Simulation summary

Formula; Space group; Functional; Result
Cs6CaCl8; #148; r2SCAN+rVV10; formation energy -2.42 eV per atom
DyCuPb; P63mc; r2SCAN; "colour CIELAB (L*) 80; colour CIELAB (a*) 0.00; colour CIELAB (b*) 7; colour CIELAB (C*) 7"